First-principles data

compound	symmetry	case	method	remark	result
MgVGe	P4/nmm	at 4 GPa	MS-PBEl	-	density of states N(E) averaged over approximately E_F ± 0.2 eV 0.537 states/eV per atom
Ni2Mn	P-3m1	-	GGA-PBEsol	not the ground state	density of states N(E) averaged over approximately E_F ± 0.2 eV 1.425 states/eV per atom; mean Fermi velocity ⟨v_F⟩ 2.586 10⁵ m/s; near-E_F spin polarization 14.59 %; max. atomic spin moment m_s 2.637 μ_B; magnetocrystalline anisotropy energy E_MCA (positive favors an easy axis) 0.161 meV/atom; MAE per unit volume (positive for easy-axis anisotropy) 2.369 MJ/m³
Ag7Cu	Cmmm	-	AM05	-	density of states N(E) averaged over approximately E_F ± 0.2 eV 0.246 states/eV per atom
Ti4Ru3Cu	Pmmm	-	DFT-LDA	-	density of states N(E) averaged over approximately E_F ± 0.2 eV 0.632 states/eV per atom
TiMoSSe3	P3m1	-0.8% biaxial strain in the (0001) plane	DFT-LDA	-	density of states N(E) averaged over approximately E_F ± 0.2 eV 0.280 states/eV per atom; strain energy E_s 1.552 meV/atom; ⟨σ_∥⟩ (tension positive) -1.704 GPa
TiNiAl2	P4/mmm	-	HSEsol	-	density of states N(E) averaged over approximately E_F ± 0.2 eV 0.323 states/eV per atom; mean Fermi velocity ⟨v_F⟩ 5.633 10⁵ m/s
Si2C3	Imma	+1.6% biaxial strain in the (010) plane	r²SCAN+D3(BJ)	doubtful: the k-mesh, or the interpolation on it, may be too coarse	density of states N(E) averaged over approximately E_F ± 0.2 eV 0.208 states/eV per atom
V2GaC	P6_3/mmc	biaxial ε_∥ = -1%, (0001) plane	r2SCAN meta-GGA	-	density of states N(E) averaged over approximately E_F ± 0.2 eV 0.562 states/eV per atom; strain energy E_s 2.454 meV/atom; ⟨σ_∥⟩ (tension positive) -3.417 GPa
Mn2NiMoO6	R3	8 GPa	GGA-PBEsol	doubtful: it relaxed to a cell whose proportions differ from the given one's by over 8%	density of states N(E) averaged over approximately E_F ± 0.2 eV 0.505 states/eV per atom; near-E_F spin polarization -64.58 %; max. atomic spin moment m_s 1.920 μ_B
LaRu2SiAs	I4mm	biaxial ε_∥ = -0.5%, (001) plane	r2SCAN meta-GGA	-	density of states N(E) averaged over approximately E_F ± 0.2 eV 0.433 states/eV per atom; strain energy E_s 0.930 meV/atom; ⟨σ_∥⟩ (tension positive) -1.572 GPa
MgPtSn	F-43m	-	AM05	-	density of states N(E) averaged over approximately E_F ± 0.2 eV 0.431 states/eV per atom; mean Fermi velocity ⟨v_F⟩ 9.539 10⁵ m/s
Mn5Fe	P-62m	+1.12% shear strain between [11-20] and [1-100]	HISS	-	density of states N(E) averaged over approximately E_F ± 0.2 eV 0.512 states/eV per atom; strain energy E_s -73.47 meV/atom; shear stress -15.43 GPa